Simulation summary

* Rh3Pt2Ni (P3m1): DFT-HSE06 (remark: not the ground state; doubtful) cell volume (Z = 1) 85.49 Å³
* Mg6Hg4SeSTe8 (Pm): PET-OMAD-S (machine-learned potential) conventional cell volume (20 atoms) 639.8 Å³
* Ba2MnB2O6 (C2/m): PET-OMat-S (machine-learned potential) (remark: not the ground state) volume of the conventional unit cell 299.2 Å³, number of atoms in the cell 22
* SrLaCuO4 (I4mm): DFT-r2SCAN unit cell volume (Z = 2) 183.5 Å³
* KLiFe2Si4O12 (C2/m): r2SCAN+U conventional cell volume (40 atoms) 467.2 Å³, volume per atom 11.68 Å³
* Lu2Mn3Fe (R-3m): DFT-r2SCAN (remark: doubtful) cell volume (hexagonal axes) 332.0 Å³, number of formula units Z 3
* palladium diselenide (PdSe2) (Pa-3): SevenNet-l3i5 (machine-learned potential) unit cell volume 246.3 Å³, number of formula units Z 4, volume per atom 20.52 Å³
* TiRuW2N4 (Amm2): r2SCAN+SOC unit-cell volume 161.5 Å³, number of formula units Z 2
* MoWIr4In2 (P4/mmm): DFT-PBEsol unit-cell volume 124.9 Å³, number of formula units Z 1
* Sn2GeSi5 (P1): AM05 cell volume 383.7 Å³, number of formula units Z 2
* Pb7Bi4Se13 (C2/m): DFT-PBE unit cell volume (Z = 2) 1461 Å³, volume per atom 30.44 Å³
* Cu2TeBr2 (Pmmm): rev-vdW-DF2 unit cell volume (Z = 1) 148.4 Å³, volume per atom 29.68 Å³
* dimercury difluoride (HgF) (I4/mmm): vdW-DF-cx volume of the unit cell 141.9 Å³, number of atoms in the cell 8
* CsRbBr2F2 (I4mm): DFT (LDA) volume of the conventional unit cell 318.1 Å³, number of formula units Z 2
* LaPdZn2Si (I4mm): DFT-PBEsol cell volume V (Z = 2) 184.7 Å³, volume per atom 18.47 Å³
* WPt (Pmma): EAM (force field) unit cell volume 67.03 Å³, number of formula units Z 2
* NaHf5N6 (C2/m): DFT-r2SCAN volume of the unit cell 278.6 Å³, number of formula units Z 2, volume per atom 11.61 Å³
* Al3B2P3Sb2 (R3m): DFT-r2SCAN cell volume (hexagonal axes, 30 atoms) 594.9 Å³
* ErAgTe2 (P-42_1m): DFT-HSE06 volume of the unit cell 233.8 Å³, number of formula units Z 2
* tungsten digermanide (WGe2) (P6_222): DFT-PBEsol unit cell volume 134.4 Å³, number of formula units Z 3
* C28H26Si2 (P-1): r2SCAN+D3(BJ) volume of the unit cell 583.6 Å³, number of formula units Z 1
* Co2Al (P63/mmc): BEEF-vdW unit cell volume (Z = 2) 70.35 Å³
* BaCeTcN4 (P2_1/m): DFT-r2SCAN unit cell volume 254.9 Å³, number of atoms in the cell 14
* RbTlMg2F6 (Fm-3m): r2SCAN0 unit cell volume 531.2 Å³, number of atoms in the cell 40
* Ba5PbI4 (I4/m): r2SCAN+rVV10 conventional cell volume 866.8 Å³, number of atoms in the cell 20, volume per atom 43.34 Å³
* ZnIn2GeP4 (I-42m): DFT-r2SCAN unit cell volume 363.7 Å³, number of formula units Z 2, volume per atom 22.73 Å³
* Mg2LiPd3In2 (P-4m2): DFT-PBEsol volume of the unit cell 134.5 Å³, number of formula units Z 1
* Mg2Pb3Se3Te2 (Imm2): PET-OMat-S (machine-learned potential) cell volume 573.7 Å³, number of formula units Z 2
* MgYAlPb2 (P3m1): LDA+U unit cell volume (Z = 1) 131.2 Å³
* Nb5SbO6 (I4/mmm): DFT-PBEsol volume of the unit cell 311.9 Å³, number of atoms in the cell 24
* cubic perovskite SrTaO3 (Pm-3m): DFT-r2SCAN conventional cell volume 65.50 Å³, number of atoms in the cell 5, volume per atom 13.10 Å³
* Sc2InGaS6 (Cm): DFT-PBEsol unit cell volume 421.8 Å³, number of formula units Z 2